Computed values

- orthorhombic P1 S4 Sc5 [Immm, No. 71]: DFT (r2SCAN) daylight transmittance of a 10 nm film 80 %, spectral width of the indefinite-permittivity range 0.00 eV, ⟨ε2^inter⟩ (800–2500 nm) 2.0
- Sr3ZnGa2 [Cmmm]: DFT (r2SCAN) volume-specific absorption cross-section σ_abs/V of a small sphere in H₂O (400–700 nm) 32 μm²/μm³, volume-specific absorption cross-section σ_abs/V of a small sphere in H₂O (700–1350 nm) 6.4 μm²/μm³
- Pd7Se4 [P21212], (001) surface: DFT (r2SCAN) energy of hydrogen adsorption with the regularized-restored SCAN (r²SCAN) functional -0.26 eV, DFT-r2SCAN CO adsorption energy -0.835 eV, r2SCAN adsorption energy of H relative to that of CO 0.57 eV
- C8H6CuN3 [P21/c]: r2SCAN+rVV10 in-plane electron effective mass 3.8 m₀, electron density-of-states effective mass 3.4 m₀, effective density of states for electrons at T = 300 K 1.6e+20 cm^-3, spacing of the two lowest CBs 0.03 eV, effective mass of a hole (m*h) 6.2 m₀, hole mass mh along the layers 4.3 m₀
- orthorhombic Cl5 K2 Pr1 [Pnma, No. 62], temperature: 300 K: r2SCAN+rVV10 phonon frequency below which 50% of the heat is carried for a grain size of 100 nm 36 cm^-1, phonon frequency below which 90% of the heat is carried for a grain size of 100 nm 109 cm^-1
- FeNbO4 [Cmmm]: hybrid DFT (HSE06) (remark: not the ground state) total magnetic moment per atom 0.83 μ_B/atom
- tetragonal Al1 Hf2 Pt2 Sb1 [I-42d, No. 122], free holes: HSE06 + SOC absolute Seebeck coefficient S(T = 300 K) at doping level N = 1e+18 cm⁻³ 569 μV/K, absolute Seebeck coefficient S(T = 300 K) at doping level N = 1e+19 cm⁻³ 372 μV/K, absolute Seebeck coefficient S(T = 300 K) at doping level N = 1e+20 cm⁻³ 184 μV/K, absolute Seebeck coefficient S(T = 300 K) at doping level N = 1e+21 cm⁻³ 51 μV/K
- cubic Ag3 Au1 In8 [Pm-3m, No. 221]: DFT (r2SCAN) atomic volume 24.1 Å^3/atom